Ge$_{2}$W(101) surface in I4/mmm, tetragonal, 12.3 Å thick film
functional: r2SCAN
calculated electronic band gap: 0.00 eV

LaZn3As3 in Pnma, interstitial As
functional: r2SCAN with HSE06 band edges
(+/−) CTL above the VBM: 0.32 eV
(+/−) CTL below the CBM: 0.12 eV